Simulation summary

According to r2SCAN+rVV10, C$_7$H$_{12}$ClNO$_3$S (space group P-1) has a calculated band gap of 3.4 eV.
According to r2SCAN+SOC, the (010) BaRu$_2$Ge$_2$ surface (space group Fddd) (7.9 Å slab) has a density of electronic states g(E) within roughly 0.2 eV on either side of the Fermi level of 0.687 states/eV per atom.